La7Ir4Pd [Cm] by r²SCAN => unit cell volume (24 atoms) 680.2 Å³, volume per atom 28.34 Å³
NbPt3 [P21/m] by HSEsol => unit cell volume 242.4 Å³, number of atoms in the cell 16
C6 Si5 Sn1 [P3m1] by GFN1-xTB (tight binding) => unit cell volume (12 atoms) 139.2 Å³
Ba4 K1 O1 Sb3 [I4/mcm] by r²SCAN+rVV10 => unit cell volume (36 atoms) 1293 Å³
Po3 S4 Se2 [P1] by SCAN+rVV10 => unit cell volume (9 atoms) 246.6 Å³, volume per atom 27.40 Å³
Ca2 Pb1 Te3 [P-3m1] by r²SCAN => cell volume V 201.2 Å³, number of formula units Z 1
Al1 Cs3 Cu2 Mo4 O16 [I-42d] by r²SCAN+U => unit cell volume 1828 Å³, number of formula units Z 4
Ca1 Co1 O5 Te1 [C2/c] by GGA-PBEsol => volume of the unit cell (Z = 4) 413.0 Å³
Fe4 Ni3 [Immm] by SevenNet-l3i5 (machine-learned potential) => cell volume V 158.6 Å³, number of formula units Z 2
Br5 Cs2 Rb2 Tl1 [C2] by r²SCAN => volume of the unit cell (Z = 2) 873.2 Å³
Ir8 S3 Te9 [P1] by r²SCAN => unit cell volume 419.8 Å³, number of formula units Z 1
Al1 Ga1 P2 [R3m] by PET-MAD-S 1.6 (machine-learned potential) => cell volume V (hexagonal axes) 489.0 Å³, number of formula units Z 6